## MoRh2Pt4 (C2/m)
DFT (r2SCAN) results
EFG V_zz (Mo): -1.52 ×10²¹ V/m²
magnitude of C_Q(Mo): 0.809 MHz
highest-frequency Mo NQR line: 0.232 MHz
EFG V_zz (Rh): -2.85 ×10²¹ V/m²
rhodium electric field gradient (EFG) asymmetry parameter: 0.69

## C6H16Br2GeP2 (C2/c)
r2SCAN+rVV10 results
EFG V_zz (Ge): -14.4 ×10²¹ V/m²
germanium electric field gradient (EFG) asymmetry parameter: 0.99
magnitude of C_Q(Ge): 68.5 MHz
highest-frequency Ge NQR line: 10.4 MHz
EFG V_zz (P): -3.64 ×10²¹ V/m²
phosphorus electric field gradient (EFG) asymmetry parameter: 0.16

## triclinic V2Mo13 (P-1, no. 2)
DFT (r2SCAN) results
EFG V_zz (V): 0.19 ×10²¹ V/m²
vanadium electric field gradient (EFG) asymmetry parameter: 0.62
magnitude of C_Q(V): 0.243 MHz
highest-frequency V NQR line: 0.050 MHz

## monoclinic Sr3Cu4Si2 (C2/m, no. 12)
DFT (r2SCAN) results
EFG V_zz (Si): 1.32 ×10²¹ V/m²
silicon electric field gradient (EFG) asymmetry parameter: 0.41

## C6H6CdINO3 (P-1)
r2SCAN+rVV10 results
EFG V_zz (N): -6.83 ×10²¹ V/m²
nitrogen electric field gradient (EFG) asymmetry parameter: 0.18
magnitude of C_Q(N): 3.38 MHz
highest-frequency N NQR line: 2.68 MHz
EFG V_zz (Cd): -4.72 ×10²¹ V/m²
cadmium electric field gradient (EFG) asymmetry parameter: 0.66

## orthorhombic Ce3WN6 (Cmc2_1, no. 36)
DFT (r2SCAN) results
EFG V_zz (W): -34.8 ×10²¹ V/m²
tungsten electric field gradient (EFG) asymmetry parameter: 0.21

## Ti3Rh2Cu (Cmmm)
DFT (r2SCAN) results
EFG V_zz (Rh): -1.89 ×10²¹ V/m²
rhodium electric field gradient (EFG) asymmetry parameter: 0.43
EFG V_zz (Cu): -2.74 ×10²¹ V/m²
copper electric field gradient (EFG) asymmetry parameter: 0.06
magnitude of C_Q(Cu): 14.6 MHz
highest-frequency Cu NQR line: 7.28 MHz

## tetragonal Mg6In2Sn (P4_2/mnm, no. 136)
DFT (r2SCAN) results
EFG V_zz (In): 2.88 ×10²¹ V/m²
indium electric field gradient (EFG) asymmetry parameter: 0.15
magnitude of C_Q(In): 53.8 MHz
highest-frequency In NQR line: 8.96 MHz
EFG V_zz (Sn): -10.8 ×10²¹ V/m²
tin electric field gradient (EFG) asymmetry parameter: 0.52